a-Hf33.33O66.67, substitutional Ce on the Hf site (Ce_Hf) by HSE06 (remark: this method missed its lab check; a learned potential made the glass) -> σ of the vertical level E − E_V over sites, q = 0 → -1 0.14 eV, σ of the vertical level E − E_V over sites, q = -1 → 0 0.09 eV